Calculated properties

Formula  Symmetry  System  Theory  Remark  Result
RbPrSe2  R-3m  at 1.5 GPa  mBEEF  doubtful  density of states within about 0.2 eV of the Fermi level 0.792 states/eV per atom
CuAl₂CrTi₂S₈  Cm  -  r2SCAN+U and HSE06  -  elastic constant (C46) 7.2 GPa
CaTa2O3(PO4)2  C2/c  -  DFT (r2SCAN)  -  nearest neighbours (P–O) 1.51 Å; nearest neighbours (Ta–O) 1.88 Å; nearest neighbours (Ca–O) 2.34 Å
ordered Cd₀.₇₅Zn₀.₂₅Te  I-42m  -  HSE06+D3  -  bulk modulus in HSE06 48 GPa; shear modulus in HSE06 16 GPa; Young's modulus in HSE06 44 GPa; mean sound speed 1.852 km/s; shear modulus of the softest plane and direction 9.6 GPa
a-Hf₀.₉Si₀.₁O₂/Ge₇Sn heterojunction  -  -  DFT (r2SCAN)  a learned potential made the glass; this method failed its lab check  insulator density 8.129 g/cm³; insulator's optical permittivity 3.819
Pd₃Au₄Bi  I4/mmm  -  optB88-vdW  -  density of states within about 0.4 eV of the Fermi level 0.462 states/eV per atom
Fe₃PtNi₂  -  slab model of the (110) surface, slab thickness of about 7 Å, indexed in the ordered cell, Fe atoms nearest the surface replaced with Mn  HISS  doubtful  work function 4.35 eV
orthorhombic Li₃CrF₆  -  -  r2SCAN+U and HSE06  -  elastic constant (C44) 41.0 GPa; elastic constant (C55) 28.9 GPa; elastic constant (C66) 32.4 GPa